r2SCAN meta-GGA gives the potassium barium copper sulfide K₃BaCu₇S₆ [#12] a phonon entropy Sph(50 K) of 80 J/(mol K), a phonon entropy Sph(100 K) of 230 J/(mol K), a phonon entropy Sph(200 K) of 457 J/(mol K), a phonon entropy Sph(298 K) of 612 J/(mol K), a phonon entropy Sph(600 K) of 899 J/(mol K) and a phonon entropy Sph(1000 K) of 1114 J/(mol K). r2SCAN meta-GGA gives RuO₂F [#52] a phonon entropy Sph(50 K) of 6.4 J/(mol K), a phonon entropy Sph(100 K) of 20.0 J/(mol K), a phonon entropy Sph(200 K) of 50.4 J/(mol K), a phonon entropy Sph(298 K) of 77.2 J/(mol K), a phonon entropy Sph(600 K) of 136.8 J/(mol K) and a phonon entropy Sph(1000 K) of 185.2 J/(mol K). r2SCAN meta-GGA gives the rubidium palladium hydride Rb₃PdH₅ [#127] a phonon entropy Sph(50 K) of 57.6 J/(mol K), a phonon entropy Sph(100 K) of 117.9 J/(mol K), a phonon entropy Sph(200 K) of 194.4 J/(mol K), a phonon entropy Sph(298 K) of 248.4 J/(mol K), a phonon entropy Sph(600 K) of 365.4 J/(mol K) and a phonon entropy Sph(1000 K) of 465.3 J/(mol K). r2SCAN meta-GGA gives barium copper sulfide fluoride (BaCuSF) [#129] a phonon entropy Sph(50 K) of 20.4 J/(mol K), a phonon entropy Sph(100 K) of 55.2 J/(mol K), a phonon entropy Sph(200 K) of 108.8 J/(mol K), a phonon entropy Sph(298 K) of 145.2 J/(mol K), a phonon entropy Sph(600 K) of 212.8 J/(mol K) and a phonon entropy Sph(1000 K) of 263.2 J/(mol K).